Calculated properties

When HfS₂ (Fd3̄m, no. 227) is calculated with r²SCAN, the average volume of hafnium atoms by Bader partitioning is 12.1 Å³ and the average volume of sulfur atoms by Bader partitioning is 28.7 Å³.
When an atomically thin sheet of SnAsSe₃ (bilayer, one layer rotated by 180°, Se over deeper-lying Se) is calculated with rev-vdW-DF2, the mean density of states in a window of roughly ±0.2 eV centred on EF is 0.535 states/eV per atom.
When CaMg3In2 (C2/m) is calculated with r²SCAN, the real part ε1 of the complex permittivity for 633 nm light is -14 and the Im(ε) at 633 nm is 29.
We ran r²SCAN on LaYO₂(O₂) (Cm, no. 8) (remark: signs depend on the cell's orientation) and found that its linear electro-optic coefficient r13 is 1.26 pm/V, its linear electro-optic coefficient r53 is -1.08 pm/V, its linear electro-optic coefficient r21 is -1.07 pm/V, its linear electro-optic coefficient r62 is -0.93 pm/V, its linear electro-optic coefficient r31 is -0.90 pm/V and its linear electro-optic coefficient r42 is -0.74 pm/V.
We ran GGA-PBEsol on Sr₂CuGe (R3m, no. 160) and found that its bulk resistivity at room temperature is 68.9 μΩ-cm.
We ran r2SCAN+U on CoMnTeO6 (P42nm) and found that its electron effective mass in the ab plane is 0.43 m₀ and its electron effective mass along the c axis is 2.2 m₀.
When La₂ScSbO₇ (Imma, no. 74) is calculated with r²SCAN, the electron band mass is 0.64 m₀.
When YS on a SiGe(100) substrate is calculated with r²SCAN, the interfacial energy per unit area (γ_int) is 0.54 J m⁻².